Computed values

compound  space group  case  method  remark  result
Ti₄GaC₃ MAX phase  -  -  r²SCAN, quasi-harmonic to first order, at constant pressure, with the electrons' part, if any  -  constant-pressure heat capacity Cp at 300 K computed with the r2SCAN functional 150.4 J/(mol K)
trigonal IrPt₂  P3̄m1, #164  -  PBEsol  -  third-law entropy at 298.15 K 117.96 J/(mol K)
hexagonal Hf₃Co₂Zn₃(101̄0)  P6̄2m, #189  5.8 Å film  PBEsol+DMFT  -  electronic specific heat coefficient 22.288 mJ/(mol K²)
monoclinic Y₆Co₂Rh  C2/m, #12  -  r2SCAN  -  energy above the ground-state hull 58 meV/atom; cohesive energy 4.63 eV atom⁻¹; DOS(EF) 0.71 per eV per atom; Sommerfeld parameter γ from the bare DOS at EF 15.03 mJ/(mol K²); density 5.81 g/cc
trigonal Zr₁₀CoBi₆  P3̄1m, #162  -  r2SCAN  -  energy above the ground-state hull 18 meV/atom; cohesive energy 4.86 eV atom⁻¹; DOS(EF) 0.79 per eV per atom; Sommerfeld parameter γ from the bare DOS at EF 31.8 mJ/(mol K²); density 9.48 g/cc; ΔHf (incl. SOC) -0.393 eV atom⁻¹
RhCu2Zn4  I4/mmm  on the lattice of RhPt2Zn4  PBEsol+DMFT  -  electronic specific heat coefficient 4.802 mJ/(mol K²)
MgGa  Cmcm  -  r2SCAN  -  energy above the ground-state hull 0.0 meV/atom; cohesive energy 2.45 eV atom⁻¹; DOS(EF) 0.29 per eV per atom; Sommerfeld parameter γ from the bare DOS at EF 1.38 mJ/(mol K²); density 3.95 g/cc
rhombohedral Al₃Sn(BO₃)₄  R32, #155  -  r2SCAN  -  CV,m at 50 K 22 J/(mol K); CV,m at 100 K 84 J/(mol K); CV,m at 200 K 212 J/(mol K); CV,m at 298 K 296 J/(mol K); CV,m at 600 K 416 J/(mol K); CV,m at 1000 K 464 J/(mol K)
melt-quenched amorphous Al-Mg-Zr-O (cation ratio Al:Mg:Zr = 63:21:16)  -  -  r²SCAN+rVV10  a learned potential made the glass  vibrational contribution to the entropy at 300 K 1.76 k_B per atom; zero-point vibrational energy (ZPVE) 83.7 meV/atom
tetragonal Ni₅InSb  P4/mmm, #123  -  r2SCAN  -  energy above the ground-state hull 94 meV/atom; cohesive energy 4.08 eV atom⁻¹; DOS(EF) 0.28 per eV per atom; Sommerfeld parameter γ from the bare DOS at EF 4.62 mJ/(mol K²); density 9.05 g/cc; ΔHf (incl. SOC) -0.050 eV atom⁻¹
monoclinic Sc₅Ta₂N₈  C2/m, #12  -  r²SCAN, harmonic  -  r2SCAN first phonon gap ω_top/ω_bottom (no gap = 1) 1; zero-point energy (r2SCAN) 71.3 meV/atom; phonon entropy at 298 K calculated with r2SCAN 246 J/(mol K)
orthorhombic Ca₂AgIn₃  Pmm2, #25  -  r2SCAN  -  energy above the ground-state hull 23 meV/atom; cohesive energy 2.87 eV atom⁻¹; DOS(EF) 0.36 per eV per atom; Sommerfeld parameter γ from the bare DOS at EF 5.04 mJ/(mol K²); density 5.71 g/cc